DFT results

## Pd4Zn3 (R-3, #148)
r²SCAN results
colour parameter L*: 80
CIE 1976 a* coordinate: 1
CIELAB b*: 4
metric chroma C*ab: 4

## SrIr2GaSn (P4/nmm, #129)
r²SCAN results
colour parameter L*: 78
CIE 1976 a* coordinate: 0.00
CIELAB b*: 1
metric chroma C*ab: 1

## ScRuPdIn (F-43m, #216)
r²SCAN results
colour parameter L*: 74
CIE 1976 a* coordinate: -3
CIELAB b*: 1
metric chroma C*ab: 3

## Mg3Al (Imm2, #44)
r²SCAN results
colour parameter L*: 95
CIE 1976 a* coordinate: 0.00
CIELAB b*: 0.00
metric chroma C*ab: 0.00

## ZrNi3P2 (C2/m)
r²SCAN results
colour parameter L*: 75
CIE 1976 a* coordinate: -1
CIELAB b*: 3
metric chroma C*ab: 3

## Ir2ZnSi (P4/mmm, #123)
r²SCAN results
colour parameter L*: 74
CIE 1976 a* coordinate: -2
CIELAB b*: 4
metric chroma C*ab: 4

## La2Zn3Sn3 (Pmmm, #47)
r²SCAN results
colour parameter L*: 86
CIE 1976 a* coordinate: -1
CIELAB b*: 3
metric chroma C*ab: 3

## Sc4PdZn2Al (R-3m)
r²SCAN results
colour parameter L*: 75
CIE 1976 a* coordinate: 2
CIELAB b*: 4
metric chroma C*ab: 4

## Y3Cu2Au (P-3m1, #164)
r²SCAN results
colour parameter L*: 68
CIE 1976 a* coordinate: 8
CIELAB b*: 11
metric chroma C*ab: 13

## MgCuAl3 (Pnma, #62)
r²SCAN results
colour parameter L*: 88
CIE 1976 a* coordinate: 1
CIELAB b*: -2
metric chroma C*ab: 3

## Cs2ScU3O12 (R-3m, #166)
r²SCAN results
colour parameter L*: 43
CIE 1976 a* coordinate: 1
CIELAB b*: -9
metric chroma C*ab: 9

## Ti3NbPd (C2/m, #12)
r²SCAN results
colour parameter L*: 79
CIE 1976 a* coordinate: 3
CIELAB b*: 3
metric chroma C*ab: 4

## CaY4Al5 (P4/mmm)
r²SCAN results
colour parameter L*: 82
CIE 1976 a* coordinate: -1
CIELAB b*: 1
metric chroma C*ab: 2

## ScPdPtCu (I-4m2, #119)
r²SCAN results
colour parameter L*: 79
CIE 1976 a* coordinate: 3
CIELAB b*: 3
metric chroma C*ab: 5

## VCr3 (Cmcm, #63)
r²SCAN results
colour parameter L*: 80
CIE 1976 a* coordinate: 1
CIELAB b*: 1
metric chroma C*ab: 1

## Ca4PtAgAu2 (R-3m, #166)
r²SCAN results
colour parameter L*: 82
CIE 1976 a* coordinate: -5
CIELAB b*: 13
metric chroma C*ab: 14

## AgZn3Ga (Cmcm, #63)
r²SCAN results
colour parameter L*: 90
CIE 1976 a* coordinate: -1
CIELAB b*: -3
metric chroma C*ab: 3

## Hf4C3N (Pm-3m)
r²SCAN results
colour parameter L*: 64
CIE 1976 a* coordinate: 1
CIELAB b*: 0.00

## CaPdGa11 (C2/m)
r²SCAN results
colour parameter L*: 91
CIE 1976 a* coordinate: 0.00
CIELAB b*: 0.00
metric chroma C*ab: 0.00

## TiVPtZn (F-43m, #216)
r²SCAN results
colour parameter L*: 82
CIE 1976 a* coordinate: -1
CIELAB b*: 3
metric chroma C*ab: 3

## Ta6Nb5Sb (Immm)
r²SCAN results
colour parameter L*: 77
CIE 1976 a* coordinate: 2
CIELAB b*: 2
metric chroma C*ab: 3

## PrTl (Pm-3m, #221)
r²SCAN results
colour parameter L*: 83
CIE 1976 a* coordinate: -2
CIELAB b*: 2
metric chroma C*ab: 3

## Hf2Ir3Si (R-3m, #166)
r²SCAN results
colour parameter L*: 77
CIE 1976 a* coordinate: 2
CIELAB b*: 1
metric chroma C*ab: 2

## Cu4Zn4Al (I4/mmm, #139)
r²SCAN results
colour parameter L*: 87
CIE 1976 a* coordinate: 1
CIELAB b*: 0.00
metric chroma C*ab: 1

## Sc5NS4 (I4/mmm, #139)
r²SCAN results
colour parameter L*: 75
CIE 1976 a* coordinate: 4
CIELAB b*: 60
metric chroma C*ab: 60

## YMg2Rh (Cmcm, #63)
r²SCAN results
colour parameter L*: 79
CIE 1976 a* coordinate: 0.00
CIELAB b*: 3
metric chroma C*ab: 3

## Sr2NiGa2 (C2/m, #12)
r²SCAN results
colour parameter L*: 79
CIE 1976 a* coordinate: 1
CIELAB b*: 6
metric chroma C*ab: 6

## La3Se2S (Immm, #71)
r2SCAN+rVV10 results
colour parameter L*: 57
CIE 1976 a* coordinate: 17
CIELAB b*: 9
metric chroma C*ab: 19

## Ca2Mg3Sn4 (Cmce, #64)
r²SCAN results
colour parameter L*: 77
CIE 1976 a* coordinate: 1
CIELAB b*: -4
metric chroma C*ab: 5

## ScNiSi3 (Cmmm, #65)
r²SCAN results
colour parameter L*: 77
CIE 1976 a* coordinate: 0.00
CIELAB b*: 0.00
metric chroma C*ab: 0.00

## TiNbPd (P-3m1, #164)
r²SCAN results
colour parameter L*: 85
CIE 1976 a* coordinate: 0.00
CIELAB b*: 4
metric chroma C*ab: 4

## BaRhZn4 (Pmma, #51)
r²SCAN results
colour parameter L*: 78
CIE 1976 a* coordinate: 4
CIELAB b*: 3
metric chroma C*ab: 5